{"formula": "tetragonal Al3CuRh4", "sg": "No. 123", "xc": "DFT-r2SCAN", "magnetic moment [μB/formula unit]": 0.00}
{"formula": "Tl2O3", "sg": "Pnma", "xc": "DFT-r2SCAN", "magnetic moment [μB/formula unit]": 0.00}
{"formula": "tetragonal germanous oxide", "sg": "No. 129", "xc": "r²SCAN+rVV10", "magnetic moment [μB/formula unit]": 0.00}
{"formula": "monoclinic Cu2MgCl6", "sg": "No. 12", "xc": "DFT-r2SCAN", "remark": "another spin order may be lower", "magnetic moment [μB/formula unit]": 2.00}
{"formula": "orthorhombic NiRb2Si2O6", "sg": "No. 20", "xc": "PBE+U", "remark": "another spin order may be lower", "magnetic moment [μB/formula unit]": 2.00}
{"formula": "monoclinic NiRhCo2La2", "sg": "No. 12", "xc": "DFT-r2SCAN", "remark": "doubtful: it relaxed to a cell whose proportions differ from the given one's by over 8%; another spin order may be lower", "magnetic moment [μB/formula unit]": 2.48}
{"formula": "tetragonal AlRh4Sc3", "sg": "No. 123", "xc": "DFT-r2SCAN", "magnetic moment [μB/formula unit]": 0.00}
{"formula": "tetragonal Ni2CaB2O6", "sg": "No. 121", "xc": "DFT-r2SCAN", "magnetic moment [μB/formula unit]": 0.00}